Simulation summary

At the r²SCAN+rVV10 level, Pb2MgCl6 (P42/mnm) shows a ΔE_f of -1.64 eV atom⁻¹.

According to r2SCAN, Ag3ZnF6 (P21/c, No. 14) has a density ρ of 6.16 g/cc, a ΔE vs. competing phases of 15 meV/atom and an E_coh of 3.15 eV atom⁻¹.